1. PtInGa in F-43m: PET-OMat-S (machine-learned potential) unit cell volume (Z = 4) 246.9 Å³, volume per atom 20.58 Å³
2. TiAlC2 in P4/mmm: DFT-LDA conventional cell volume 38.59 Å³, number of formula units Z 1, volume per atom 9.647 Å³
3. Cs2HgPBr6 in P4/mmm: SevenNet-l3i5 (machine-learned potential) cell volume V (10 atoms) 345.5 Å³, volume per atom 34.55 Å³
4. SrBO3 in P1: r²SCAN unit cell volume 136.7 Å³, number of formula units Z 2, volume per atom 13.67 Å³
5. Ta2Pt2SiGe in Pm: r²SCAN+rVV10 unit-cell volume 93.90 Å³, number of formula units Z 1
6. ZnBe4Se5 in I-4: r²SCAN unit cell volume 363.8 Å³, number of formula units Z 2
7. CaCd2P2 in P-3m1: GGA-PBEsol cell volume V (Z = 1) 108.5 Å³
8. Ba2Pt3Ge3 in P63/mcm: r²SCAN+rVV10 unit-cell volume 426.4 Å³, number of formula units Z 2, volume per atom 26.65 Å³